Simulation summary

We ran r2SCAN on Pd2Ni2TiZr [Cmmm, No. 65] (1 + 1 superlattice) and found that its mean distance from Pd to its 10 nearest neighbours is 2.730 Å.